With r²SCAN, we obtain for tetragonal AlPd2Hf2 (P4/mbm) a modulus of elasticity in shear of 54.4 GPa, a Young's modulus of elasticity of 146 GPa, a Poisson's ratio ν of 0.34, a calculated density of 10.9 g/cm3, a bulk modulus of 154 GPa and a universal anisotropy index A^U of 0.37.